Computed values

rhombohedral La8Sn3Te4S (R-3m, #166) by r2SCAN+rVV10 → Vzz at the Sn nucleus 1.32 ×10²¹ V/m², Sn-site field-gradient asymmetry parameter 0.18, Vzz at the S nucleus 0.82 ×10²¹ V/m², S-site field-gradient asymmetry parameter 0.00, unsigned quadrupole coupling constant (QCC) of S 1.38 MHz, highest ν_NQR(S) 0.690 MHz
C10H10FNO3S (P-1) by r2SCAN+rVV10 → Vzz at the N nucleus -6.62 ×10²¹ V/m², N-site field-gradient asymmetry parameter 0.46, unsigned quadrupole coupling constant (QCC) of N 3.27 MHz, highest ν_NQR(N) 2.83 MHz, Vzz at the S nucleus -20.3 ×10²¹ V/m², S-site field-gradient asymmetry parameter 0.36